Computed values

(110)-oriented MnFe$_2$Si surface [Fm$\bar{3}$m] | r²SCAN | E$_{surf}$: 2.29 J m⁻²
(001)-oriented TaCa$_3$N$_3$ surface [Cmcm], 10.2 Å slab | N12 (remark: doubtful: it includes the strain energy of another functional's geometry) | E$_{surf}$: 0.74 J m⁻²
(001)-oriented Ir$_5$Al$_3$Mn$_2$Be$_2$Se$_{16}$ surface [P2/m] | r²SCAN (remark: may be polar) | E$_{surf}$: 0.78 J m⁻²
(10$\bar{1}$1)-oriented SrSbO$_3$ surface [R$\bar{3}$] | r²SCAN (remark: perhaps lowered by a distortion) | E$_{surf}$: 0.32 J m⁻²
(301)-oriented Ru$_4$SrSb$_{12}$ surface [Im$\bar{3}$] | r²SCAN | E$_{surf}$: 0.96 J m⁻²
Ta3Ga2 [P4/mbm], (211) surface | r²SCAN | E$_{surf}$: 2.42 J m⁻²
(112)-oriented CoFe$_4$B$_2$P surface [I4/mcm] | r²SCAN | E$_{surf}$: 2.02 J m⁻²
(100)-oriented Nb$_4$RuBa$_3$O$_{14}$F surface [P4bm] | r²SCAN | E$_{surf}$: 0.97 J m⁻²
TbAgGa2 [Pnma], (210)-oriented surface | r²SCAN | E$_{surf}$: 1.13 J m⁻²
TiWRe2 [R-3m], (01-15) surface | r²SCAN | E$_{surf}$: 3.65 J m⁻²
(100)-oriented PdLi$_3$ surface [Fm$\bar{3}$m], terminated by half a layer of Li, with LiPd beneath | r²SCAN | E$_{surf}$: 0.71 J m⁻²
rock-salt SnAs [Fm-3m], (100) surface, ending in SnAs over SnAs | r²SCAN | E$_{surf}$: 0.38 J m⁻²
(01$\bar{1}$3)-oriented Ca$_2$SF$_2$ surface [P$\bar{3}$m1] | r²SCAN | E$_{surf}$: 0.61 J m⁻²
(11$\bar{2}$0)-oriented CuGeAsS surface [R3m], 7.6 Å slab | SevenNet-0 (machine-learned potential) | E$_{surf}$: 0.36 J m⁻²
MgHf2In3 [Cmmm], (100) surface, 4.2 Å film | r2SCAN+SOC (remark: doubtful: it includes the strain energy of another functional's geometry) | E$_{surf}$: 1.50 J m⁻²
(11$\bar{2}$0)-oriented AuBa$_2$N surface [R3m], 4.0 Å slab | r2SCAN+D4 | E$_{surf}$: 0.37 J m⁻²
(120)-oriented MoNaSbO$_5$ surface [P2$_1$/c], O-terminated, with O, Mo, Na, O, O and SbO beneath | r²SCAN | E$_{surf}$: 0.36 J m⁻²
(110)-oriented ZnHf$_3$O surface [Cmcm], 6.4 Å slab | vdW-DF-C09 (remark: doubtful: it includes the strain energy of another functional's geometry) | E$_{surf}$: 2.46 J m⁻²
(11$\bar{2}$0)-oriented hexagonal LaBr$_3$ surface, Br-terminated, with Br beneath | r2SCAN+rVV10 | E$_{surf}$: 0.26 J m⁻²
(11$\bar{2}$0)-oriented Ge$_5$SSe$_3$Te surface [R3m], 4.0 Å slab | HSE | E$_{surf}$: 0.14 J m⁻²
BaHgSn [P63/mmc], (10-11) surface | r²SCAN | E$_{surf}$: 0.59 J m⁻²
(001)-oriented AlNi$_5$Te$_2$ surface [I4/mmm] | r2SCAN+rVV10 | E$_{surf}$: 0.22 J m⁻²
telluropalladinite (Pd$_9$Te$_4$), (001) facet, Te-terminated, with Pd$_4$Te beneath | r²SCAN | E$_{surf}$: 0.76 J m⁻²
BaZnGa [P-6m2], (11-22) surface | r²SCAN | E$_{surf}$: 0.66 J m⁻²
(001)-oriented AlGaNiO$_4$ surface [P4$_1$22] | r²SCAN | E$_{surf}$: 1.85 J m⁻²
(0001)-oriented Hf$_4$CuN$_3$ surface [R$\bar{3}$m] | r²SCAN | E$_{surf}$: 1.95 J m⁻²
(20$\bar{2}$1)-oriented Co$_9$Ta$_2$Hf surface [P$\bar{3}$m1] | r²SCAN | E$_{surf}$: 2.43 J m⁻²
(3$\bar{1}$$\bar{2}$1)-oriented Tl$_3$TeO$_6$ surface [R3] | r²SCAN | E$_{surf}$: 0.31 J m⁻²
(11$\bar{2}$0)-oriented GaNi$_2$ surface [P6$_3$/mmc], GaNi2-terminated, with GaNi2 beneath | r²SCAN | E$_{surf}$: 1.82 J m⁻²
SrTa2O6 [C2/m], (110) surface, ending in O over O and Ta | r²SCAN | E$_{surf}$: 0.89 J m⁻²
Co2AgCu [R-3m], (11-20) surface, 7.7 Å film | r²SCAN | E$_{surf}$: 1.43 J m⁻²
TiVMoCo [F-43m], (110) surface, 6.3 Å film | LDA (remark: doubtful: it includes the strain energy of another functional's geometry) | E$_{surf}$: 3.02 J m⁻²